Within r²SCAN, KCeNiS3 (space group Cmcm, #63) is found to have a mean Bader basin volume (K) of 21.4 Å³, a mean Bader basin volume (Ce) of 18.5 Å³, a mean Bader basin volume (Ni) of 13.3 Å³ and a mean Bader basin volume (S) of 30.6 Å³.

Within r²SCAN, Sc4Co2Pd (space group R-3m) is found to have a mean Bader basin volume (Sc) of 12.3 Å³, a mean Bader basin volume (Co) of 26.0 Å³ and a mean Bader basin volume (Pd) of 23.5 Å³.

CaLaPd2Pt6B2 (space group P6/mmm, #191) was studied in r²SCAN, where its mean Bader basin volume (Ca) equals 14.3 Å³, its mean Bader basin volume (La) equals 18.6 Å³, its mean Bader basin volume (Pd) equals 18.9 Å³, its mean Bader basin volume (Pt) equals 19.3 Å³ and its mean Bader basin volume (B) equals 6.2 Å³.

Within r²SCAN, BiHfSnO6 (space group P42nm) is found to have a mean Bader basin volume (Bi) of 15.3 Å³, a mean Bader basin volume (Hf) of 10.2 Å³, a mean Bader basin volume (Sn) of 10.1 Å³ and a mean Bader basin volume (O) of 14.0 Å³.

CuSi2P3 (space group Cc, #9) was studied in r²SCAN, where its mean Bader basin volume (Cu) equals 13.9 Å³, its mean Bader basin volume (Si) equals 9.0 Å³ and its mean Bader basin volume (P) equals 25.0 Å³.

LaCoN3 (space group C2/m, #12) was studied in r²SCAN, where its mean Bader basin volume (La) equals 21.7 Å³, its mean Bader basin volume (Co) equals 14.8 Å³ and its mean Bader basin volume (N) equals 14.0 Å³.

Within r²SCAN, Zr4PSe5 (space group C2/m, #12) is found to have a mean Bader basin volume (Zr) of 13.8 Å³, a mean Bader basin volume (P) of 23.8 Å³ and a mean Bader basin volume (Se) of 30.6 Å³.

Ba3LaAg4 (space group P4/mmm, #123) was studied in r²SCAN, where its mean Bader basin volume (Ba) equals 30.1 Å³, its mean Bader basin volume (La) equals 25.1 Å³ and its mean Bader basin volume (Ag) equals 35.7 Å³.

GdInI (space group P-3m1, #164) was studied in r²SCAN+rVV10, where its mean Bader basin volume (Gd) equals 20.3 Å³, its mean Bader basin volume (In) equals 30.0 Å³ and its mean Bader basin volume (I) equals 49.4 Å³.

Within r²SCAN, Rb2GeF6 (space group P63mc, #186) is found to have a mean Bader basin volume (Rb) of 24.5 Å³, a mean Bader basin volume (Ge) of 5.4 Å³ and a mean Bader basin volume (F) of 15.2 Å³.

PdAs2O6 (space group P-31m, #162) was studied in r²SCAN, where its mean Bader basin volume (Pd) equals 14.4 Å³, its mean Bader basin volume (As) equals 5.9 Å³ and its mean Bader basin volume (O) equals 11.5 Å³.

Within r²SCAN, KYbO2 (space group P63/mmc, #194) is found to have a mean Bader basin volume (K) of 18.1 Å³, a mean Bader basin volume (Yb) of 12.5 Å³ and a mean Bader basin volume (O) of 15.4 Å³.

Within r²SCAN, RhGeO4 (space group Cmmm, #65) is found to have a mean Bader basin volume (Rh) of 10.5 Å³, a mean Bader basin volume (Ge) of 6.3 Å³ and a mean Bader basin volume (O) of 10.7 Å³.

Rb2LiVTe4 (space group Fddd, #70) was studied in r²SCAN+rVV10, where its mean Bader basin volume (Rb) equals 30.1 Å³, its mean Bader basin volume (Li) equals 3.9 Å³, its mean Bader basin volume (V) equals 12.7 Å³ and its mean Bader basin volume (Te) equals 52.8 Å³.

WOTe7Cl5 (space group Pcca, #54) was studied in r²SCAN+rVV10, where its mean Bader basin volume (W) equals 11.2 Å³, its mean Bader basin volume (O) equals 13.8 Å³, its mean Bader basin volume (Te) equals 33.9 Å³ and its mean Bader basin volume (Cl) equals 30.0 Å³.

ZnNiPt2O6 (space group Cmmm, #65) was studied in r²SCAN+U, where its mean Bader basin volume (Zn) equals 9.2 Å³, its mean Bader basin volume (Ni) equals 10.9 Å³, its mean Bader basin volume (Pt) equals 12.8 Å³ and its mean Bader basin volume (O) equals 10.1 Å³.

C3H4CuN3S (space group P21/c, #14) was studied in r²SCAN+rVV10, where its mean Bader basin volume (Cu) equals 13.4 Å³, its mean Bader basin volume (C) equals 8.0 Å³, its mean Bader basin volume (N) equals 11.1 Å³, its mean Bader basin volume (H) equals 5.6 Å³ and its mean Bader basin volume (S) equals 24.3 Å³.

Zr2TiNi3PdAs4 (space group Pm) was studied in r²SCAN, where its mean Bader basin volume (Zr) equals 13.6 Å³, its mean Bader basin volume (Ti) equals 10.3 Å³, its mean Bader basin volume (Ni) equals 13.2 Å³, its mean Bader basin volume (Pd) equals 17.8 Å³ and its mean Bader basin volume (As) equals 20.5 Å³.

Within r²SCAN, TbRuGa3 (space group Pm-3m) is found to have a mean Bader basin volume (Tb) of 16.2 Å³, a mean Bader basin volume (Ru) of 19.7 Å³ and a mean Bader basin volume (Ga) of 17.0 Å³.

Y2Pd3AgGe4 (space group P-4m2, #115) was studied in r²SCAN, where its mean Bader basin volume (Y) equals 16.3 Å³, its mean Bader basin volume (Pd) equals 20.7 Å³, its mean Bader basin volume (Ag) equals 18.9 Å³ and its mean Bader basin volume (Ge) equals 18.2 Å³.

YScAl (space group Cmcm, #63) was studied in r²SCAN, where its mean Bader basin volume (Y) equals 18.8 Å³, its mean Bader basin volume (Sc) equals 17.4 Å³ and its mean Bader basin volume (Al) equals 33.7 Å³.

Y2Rh3Ga (space group R-3m, #166) was studied in r²SCAN, where its mean Bader basin volume (Y) equals 14.9 Å³, its mean Bader basin volume (Rh) equals 20.8 Å³ and its mean Bader basin volume (Ga) equals 14.2 Å³.

LiSrMgSn2 (space group I-4m2, #119) was studied in r²SCAN, where its mean Bader basin volume (Li) equals 4.0 Å³, its mean Bader basin volume (Sr) equals 21.9 Å³, its mean Bader basin volume (Mg) equals 8.8 Å³ and its mean Bader basin volume (Sn) equals 50.2 Å³.

Within r²SCAN, Ba2PtAmO6 (space group C2/m, #12) is found to have a mean Bader basin volume (Ba) of 22.5 Å³, a mean Bader basin volume (Pt) of 12.2 Å³, a mean Bader basin volume (Am) of 14.8 Å³ and a mean Bader basin volume (O) of 12.7 Å³.